Within v2-sregTM, a (11-20)-oriented slab of AsAuBi2 (about 10 Å thick (on the ordered crystal's own axes), with Ag for the outermost Au) is found to have a density of electronic states g(E) within roughly 0.2 eV on either side of the Fermi level of 0.417 states/eV per atom.
Within DFT-PBEsol, PtTeSe in Pmn21 is found to have a density of electronic states g(E) within roughly 0.2 eV on either side of the Fermi level of 0.590 states/eV per atom, a directionally averaged bare plasma frequency of 3.102 eV and a direction-averaged resistivity scaling figure of merit (ρ_0λ) of 20.02 10⁻¹⁶ Ω m².
Within r2SCAN+SOC, AgZn3 in I4/mmm, tetragonal (on the lattice of PdZn3) is found to have a density of electronic states g(E) within roughly 0.2 eV on either side of the Fermi level of 0.230 states/eV per atom.
Within DFT (r2SCAN), BaCuMg2 in R3m, rhombohedral is found to have a density of electronic states g(E) within roughly 0.2 eV on either side of the Fermi level of 0.653 states/eV per atom, a mean Fermi speed of 4.932 10⁵ m/s, a directionally averaged bare plasma frequency of 4.423 eV, an in-plane Drude plasma frequency of 4.959 eV, a Drude plasma energy ħω_p along the c axis of 3.083 eV and a direction-averaged resistivity scaling figure of merit (ρ_0λ) of 15.53 10⁻¹⁶ Ω m².
VFeCoAu in Pmmm was studied in DFT (LDA) (remark: doubtful), where its density of electronic states g(E) within roughly 0.2 eV on either side of the Fermi level equals 0.799 states/eV per atom, its mean Fermi speed equals 2.138 10⁵ m/s, its near-E_F spin polarization equals -79.12 % and its highest spin moment of any atom equals 1.355 Bohr magnetons.
Within DFT (r2SCAN), Co2Ga4IrNi(10-10) surface in R-3m, rhombohedral (4.7 Å film) is found to have a density of electronic states g(E) within roughly 0.2 eV on either side of the Fermi level of 0.444 states/eV per atom, a near-E_F spin polarization of -17.97 % and a highest spin moment of any atom of 1.823 Bohr magnetons.
Ni3Pt(0 1 0) surface in C2/m, monoclinic (6.5 Å film) was studied in hybrid DFT (HSE06) (remark: doubtful: the cells may be in different spin or electronic states, so their differences needn't come from the stated change), where its density of electronic states g(E) within roughly 0.2 eV on either side of the Fermi level equals 0.241 states/eV per atom, its near-E_F spin polarization equals -6.35 % and its highest spin moment of any atom equals 1.224 Bohr magnetons.
AgZn in R-3m, rhombohedral (on the lattice of AuAg) was studied in DFT (LDA), where its density of electronic states g(E) within roughly 0.2 eV on either side of the Fermi level equals 0.286 states/eV per atom, its mean Fermi speed equals 11.99 10⁵ m/s, its directionally averaged bare plasma frequency equals 8.605 eV, its in-plane Drude plasma frequency equals 8.365 eV, its Drude plasma energy ħω_p along the c axis equals 9.066 eV and its direction-averaged resistivity scaling figure of merit (ρ_0λ) equals 9.135 10⁻¹⁶ Ω m².
Within WC, Ge2HfPt4Y in P-6m2, hexagonal is found to have a density of electronic states g(E) within roughly 0.2 eV on either side of the Fermi level of 0.207 states/eV per atom.
Al4NiRh3 in P4/mmm, tetragonal was studied in LAK, where its density of electronic states g(E) within roughly 0.2 eV on either side of the Fermi level equals 0.357 states/eV per atom.
Within WC, β-Sn in I41/amd (+2.4% uniaxial strain along [001]) is found to have a density of electronic states g(E) within roughly 0.2 eV on either side of the Fermi level of 0.475 states/eV per atom and a mean Fermi speed of 12.44 10⁵ m/s.
BaBr6Ni in R-3m, rhombohedral was studied in DFT-PBEsol, where its density of electronic states g(E) within roughly 0.2 eV on either side of the Fermi level equals 0.360 states/eV per atom, its shear modulus (VRH average) equals 11.54 GPa, its Hill Young's modulus E_H equals 29.89 GPa, its elastic modulus C11 equals 30.21 GPa, its elastic modulus C12 equals 14.78 GPa and its elastic modulus C13 equals 21.21 GPa.